Simulation summary

Crystal & Space group & Case & Functional & Remark & Result \\
\hline
Sc$_2$ZrFe & Imm2, No. 44 & - & r²SCAN & - & magnetic moment per atom 0.00 Bohr magnetons per atom \\
film of cubic HfN(100) on orthorhombic Cu$_3$PSe$_4$(010) & - & - & r²SCAN+rVV10 & this method failed a lab check: work of separation & work of interfacial separation 2.03 J m⁻² \\
GaHfTe & P4/nmm & - & r²SCAN+D4 & - & theoretical energy gap 0.00 eV \\
Mg2YSi2 & P4/mmm & -1.6% biaxial strain in the (001) plane & r²SCAN & without LO-TO splitting & maximum zone-center phonon frequency (no LO-TO splitting) 487 1/cm \\
Ti2TaSn & P4/mmm & - & r²SCAN+rVV10 & - & ΔE$_f$ -0.30 eV atom⁻¹ \\
Ba$_4$GeP$_4$ & P$\bar{4}$3n, No. 218 & - & r²SCAN+rVV10 & - & max. phonon frequency 334 1/cm; frequency of the highest longitudinal optical (LO) mode at the Γ point 334 1/cm; mean vibrational frequency 148 1/cm; Debye temperature θ$_D$ from the average phonon frequency 283 K; width of the widest forbidden frequency range between phonon bands 75 1/cm; zero-point energy (ZPE) 27.5 meV atom⁻¹ \\
CaMnOSe & Pnma, No. 62 & - & r²SCAN & - & shortest Mn–O distance 1.95 Å; shortest Ca–O distance 2.30 Å; shortest Mn–Se distance 2.58 Å \\
amorphous In55Ga30Si15 oxide & - & - & r²SCAN with HSE06's shift & a learned potential made the glass & index of refraction (n) for 633 nm light 1.928 \\